Simulation summary

Ni1 Pt6 Zn1 (space group P4/mmm, no. 123)
functional: r2SCAN+SOC
magnetic anisotropy constant: 0.12 MJ/m³
magnetic anisotropy energy: 0.090 meV per magnetic atom

CoPd6Zn (space group P4/mmm)
functional: r2SCAN+SOC
magnetic anisotropy constant: 0.76 MJ/m³
magnetic anisotropy energy: 0.54 meV per magnetic atom
magnetic anisotropy field: 5.7 T
magnetic hardness parameter: 2.91
bound on the energy product: 22 kJ/m³
spin magnetisation: 0.34 T

Al1 Fe1 Ir2 (space group P4/mmm, no. 123)
functional: r2SCAN+SOC
magnetic anisotropy constant: 2.79 MJ/m³
magnetic anisotropy energy: 0.94 meV per magnetic atom

Co2FeSe4 (space group C2/m)
functional: r2SCAN+SOC
magnetic anisotropy constant: 0.19 MJ/m³
magnetic anisotropy energy: 0.15 meV per magnetic atom

Cr1 Ni5 Rh2 (space group I4/mmm, no. 139)
functional: r2SCAN+SOC
magnetic anisotropy constant: 1.16 MJ/m³
magnetic anisotropy energy: 0.68 meV per magnetic atom
spin magnetisation: 0.08 T

Cl6 Cr1 Cs1 Sn1 (space group P312, no. 149)
functional: r2SCAN+SOC
magnetic anisotropy constant: -0.0078 MJ/m³
magnetic anisotropy energy: -0.015 meV per magnetic atom

Cr1 In2 Mg1 Rh4 (space group P4/mmm, no. 123)
functional: r2SCAN+SOC
magnetic anisotropy constant: 0.45 MJ/m³
magnetic anisotropy energy: 0.34 meV per magnetic atom

Cr1 Ra1 S2 (space group P4/nmm, no. 129)
functional: r2SCAN+SOC
magnetic anisotropy constant: 0.37 MJ/m³
magnetic anisotropy energy: 0.23 meV per magnetic atom

Br6 Mg1 Mn1 Pb1 (space group P-31c, no. 163)
functional: r2SCAN+SOC
magnetic anisotropy constant: -0.042 MJ/m³
magnetic anisotropy energy: -0.069 meV per magnetic atom

CaCr4S8 (space group R-3m)
functional: r2SCAN+SOC
magnetic anisotropy constant: -0.33 MJ/m³
magnetic anisotropy energy: -0.14 meV per magnetic atom
spin magnetisation: 0.44 T

Fe1 Ge3 Ta4 (space group I4/mcm, no. 140)
functional: r2SCAN+SOC
magnetic anisotropy constant: 2.07 MJ/m³
magnetic anisotropy field: 20 T
magnetic hardness parameter: 6.13
bound on the energy product: 14 kJ/m³
spin magnetisation: 0.26 T

Ni4 Pd1 Pt4 (space group I4/mmm, no. 139)
functional: r2SCAN+SOC
magnetic anisotropy constant: -3.98 MJ/m³
magnetic anisotropy energy: -0.75 meV per magnetic atom
spin magnetisation: 0.53 T

S2 Se2 V1 W1 (space group P-6m2, no. 187)
functional: r2SCAN+SOC
magnetic anisotropy constant: -0.72 MJ/m³
magnetic anisotropy energy: -0.51 meV per magnetic atom
spin magnetisation: 0.10 T

D019 NbCo3
functional: r2SCAN+SOC
magnetic anisotropy constant: 0.85 MJ/m³
magnetic anisotropy energy: 0.086 meV per magnetic atom

Co1 Li1 N2 Sr2 (space group P4_2/mnm, no. 136)
functional: r2SCAN+SOC
magnetic anisotropy constant: 0.31 MJ/m³
magnetic anisotropy energy: 0.20 meV per magnetic atom
magnetic anisotropy field: 3.5 T
magnetic hardness parameter: 2.82
bound on the energy product: 10 kJ/m³
spin magnetisation: 0.22 T

Li2 Mg3 Mn1 O6 (space group C2/m, no. 12)
functional: r2SCAN+SOC
magnetic anisotropy constant: 0.0086 MJ/m³
magnetic anisotropy energy: 0.0056 meV per magnetic atom
spin magnetisation: 0.33 T

Mn4Pt15Sn (space group P4/mmm)
functional: r2SCAN+SOC
magnetic anisotropy constant: 0.74 MJ/m³
magnetic anisotropy energy: 0.35 meV per magnetic atom
magnetic anisotropy field: 2.6 T
magnetic hardness parameter: 1.34
bound on the energy product: 104 kJ/m³
spin magnetisation: 0.72 T

Li3Mn2ScSe6 (space group C2/m)
functional: r2SCAN+SOC
magnetic anisotropy constant: 0.16 MJ/m³
magnetic anisotropy energy: 0.12 meV per magnetic atom
magnetic anisotropy field: 1.0 T
magnetic hardness parameter: 1.13
bound on the energy product: 31 kJ/m³
spin magnetisation: 0.40 T

Ir2 Mn1 Rh1 (space group I4/mmm, no. 139)
functional: r2SCAN+SOC
magnetic anisotropy constant: -8.87 MJ/m³
magnetic anisotropy energy: -3.1 meV per magnetic atom

Cu1 Pd6 V2 (space group Fmmm, no. 69)
functional: r2SCAN+SOC
magnetic anisotropy constant: 0.62 MJ/m³
magnetic anisotropy energy: 0.25 meV per magnetic atom

Mn1 Ru6 Ti5 (space group Immm, no. 71)
functional: r2SCAN+SOC
magnetic anisotropy constant: 0.14 MJ/m³
magnetic anisotropy energy: 0.15 meV per magnetic atom
magnetic anisotropy field: 1.3 T
magnetic hardness parameter: 1.61
bound on the energy product: 13 kJ/m³
spin magnetisation: 0.26 T

Co3 Fe5 (space group R-3m, no. 166)
functional: r2SCAN+SOC
magnetic anisotropy constant: -0.076 MJ/m³
magnetic anisotropy energy: -0.0054 meV per magnetic atom
spin magnetisation: 2.44 T

B3 Cr1 Ti1 (space group Cmcm, no. 63)
functional: r2SCAN+SOC
magnetic anisotropy constant: 0.18 MJ/m³
magnetic anisotropy energy: 0.048 meV per magnetic atom

Y2Ni9In (space group Cmmm)
functional: r2SCAN+SOC
magnetic anisotropy constant: 0.084 MJ/m³
magnetic anisotropy energy: 0.030 meV per magnetic atom
spin magnetisation: 0.13 T